First-principles data

crystal  symmetry  theory  50 K vibrational entropy [J/(mol K)]  100 K vibrational entropy [J/(mol K)]  200 K vibrational entropy [J/(mol K)]  298 K vibrational entropy [J/(mol K)]  600 K vibrational entropy [J/(mol K)]  1000 K vibrational entropy [J/(mol K)]  experimental value
orthorhombic Ge2ON2  Imm2  DFT-r2SCAN  4.0  17.5  50.0  79.0  147.5  206.0  -
hexagonal strontium sulphate (SrSO4)  P6_422  DFT-r2SCAN  11.4  38.4  85.2  121.8  202.2  271.8  SrSO4 (Pnma): standard entropy = 117 J/(mol K) (298 K)
monoclinic Mn(H2SO4)2(HSO4)2  P2_1/c  r2SCAN+U+rVV10  51  140  292  416  721  1002  -
tetragonal Zr2FePtBi2  I-42d  DFT-r2SCAN  24.6  78.0  162.0  217.8  319.2  395.4  -
tetragonal MnCo4Al5  P4/mmm  DFT-r2SCAN  5  38  132  211  372  496  -
perovskite-type YRh3B  Pm-3m  DFT-r2SCAN  11.5  46.0  104.5  146.0  227.0  289.0  -
orthorhombic AgPtRhO4  Imma  DFT-r2SCAN  14.0  41.3  93.8  140.0  244.3  329.0  -
monoclinic LiFeAs2O7  C2  r2SCAN+U  16  55  139  209  367  499  -
monoclinic Sr2BiInO6  P2_1/c  DFT-r2SCAN  19  70  168  245  403  526  -
MgMnGa2O6  R3  r2SCAN+U  4  24  87  150  295  416  -
YTe3  Cmcm  r2SCAN+rVV10  27.6  74.8  136.8  175.6  244.4  295.2  -
Ba3MoO6  R-3  DFT-r2SCAN  31  88  188  266  423  547  -